Calculated properties

Formula & Symmetry & Case & Method & Remark & Result \\
\hline
Sr2Pt4Si3 & #119 & - & DFT (r2SCAN) & - & bulk modulus K 118 GPa \\
Sr2CuBi & #225 & - & hybrid DFT (HSE06) & - & formation energy from the elements -0.57 eV/atom \\
K2LiPt2O6 & #12 & - & DFT (r2SCAN) & - & Vzz at the K nucleus -4.66 ×10²¹ V/m²; potassium electric field gradient (EFG) asymmetry parameter 0.20; K quadrupolar coupling constant CQ (absolute value) 6.79 MHz; position of the highest-frequency peak in the potassium NQR spectrum 3.42 MHz; Vzz at the Li nucleus 0.07 ×10²¹ V/m²; lithium electric field gradient (EFG) asymmetry parameter 0.89 \\
rhombohedral RbTbSe2(0001) on a hexagonal MoS2(0001) substrate & - & - & r2SCAN+rVV10 with HSE06 band edges & 4f levels left out & VBM of the film relative to the substrate 1.13 eV; CBM of the film relative to the substrate 2.22 eV \\
Ni3Ca/a-Al2O3 & - & - & DFT (r2SCAN) & a learned potential made the glass & work function of the separated electrode 2.596 eV; ideal work of separation with unrelaxed surfaces 2.013 J m-2 \\
CuCmO2 & #194 & temperature: 300, grain: 50 & Boltzmann equation in the hybrid HSE06 & - & mean frequency-normalised phonon linewidth at 300 K from HSE06 Boltzmann transport 2.95 %; ratio of coherences' conductivity κC to total lattice thermal conductivity at 300 K (Boltzmann equation, HSE06) 0.94 % \\
trigonal Si3N4(10-10) deposited on hexagonal WC(10-11) & - & - & r2SCAN+rVV10 & an idealized interface; this method failed its lab check & relaxed-ion A/C of the interface -2.6 m²/F; ΔEOT in the static (relaxed-ion) limit -0.9 Å \\
Gd2RuAl3 & #194 & - & DFT (r2SCAN) & - & intensity reflection coefficient at 450 nm 50 %; intensity reflection coefficient at 550 nm 55 %; intensity reflection coefficient at 633 nm 54 %; intensity reflection coefficient at 650 nm 54 % \\